Simulation summary

Task: estimate the r2SCAN+rVV10 result for hexagonal PtSb(10-10) on a rhombohedral YOF(0001) substrate (remark: this method failed a lab check: work of separation).
Answer: work of separation 0.30 J m-2

Q: What does r2SCAN+rVV10 give for rhombohedral Bi2GeTe4(0001) on an orthorhombic MgB7(001) substrate?
A: The work of separation is 1.44 J m-2, the shortest interatomic distance across the interface is 2.24 angstrom and the potential step due to the interface dipole is 0.60 eV.